Calculations on MgTl2HfTe4 [P42/mcm, tetragonal] with PET-OMAD-S (machine-learned potential) yield a unit-cell volume of 483.5 Å³ and a number of formula units Z of 2.
Calculations on Ti3Ru3IrRh2Al3 [Imm2] with r²SCAN yield a unit-cell volume of 332.5 Å³, a number of formula units Z of 2 and a volume per atom of 13.85 Å³.
With HSE03, we obtain for Hf3Sc2In3 [Immm] a unit-cell volume (16 atoms) of 354.4 Å³.
Calculations on La4FeRuRh2Ge8 [Cm, monoclinic] with PBEsol yield a unit-cell volume of 628.8 Å³ and a number of formula units Z of 2.
With r²SCAN+rVV10, we obtain for Bi3O5 [C2/m, monoclinic] a unit-cell volume of 253.8 Å³, a number of atoms in the cell of 16 and a volume per atom of 15.86 Å³.
With PET-OMat-S (machine-learned potential), we obtain for NiAgIn [P63/mmc, hexagonal] a unit-cell volume of 101.5 Å³ and a number of formula units Z of 2.
Calculations on CsBaSb [F-43m, cubic] with r²SCAN+rVV10 yield a unit-cell volume of 618.4 Å³ and a number of formula units Z of 4.
Calculations on calcium sulfide (CaS) [P63/mmc, hexagonal] with PBE yield a unit-cell volume (4 atoms) of 113.1 Å³.
With r²SCAN, we obtain for Ti2FeN [R-3m, rhombohedral] a unit-cell volume (hexagonal axes, 12 atoms) of 146.0 Å³.
Calculations on yttrium tantalate (YTaO4) [P21, monoclinic] with MACE-MPA-0 (machine-learned potential) yield a unit-cell volume of 147.6 Å³ and a number of formula units Z of 2.
With r²SCAN, we obtain for Fe9Pd9Pt8 [P4/m, tetragonal] a unit-cell volume of 370.5 Å³, a number of formula units Z of 1 and a volume per atom of 14.25 Å³.
Calculations on chalcopyrite magnesium germanium phosphide with vdW-DF yield a unit-cell volume (16 atoms) of 381.5 Å³.
Calculations on CrVOF5 [P21, monoclinic] with PBE yield a unit-cell volume of 207.0 Å³ and a number of atoms in the cell of 16.
Calculations on Mn3Co2IrGe6 [Cmmm, orthorhombic] with MACE-MPA-0 (machine-learned potential) yield a unit-cell volume of 359.2 Å³, a number of atoms in the cell of 24 and a volume per atom of 14.97 Å³.
Calculations on MgHfNi4 [F-43m, cubic] with LAK yield a unit-cell volume (24 atoms) of 324.4 Å³ and a volume per atom of 13.52 Å³.
Calculations on B3 silver chloride with GFN1-xTB (tight binding) yield a unit-cell volume (Z = 4) of 221.5 Å³.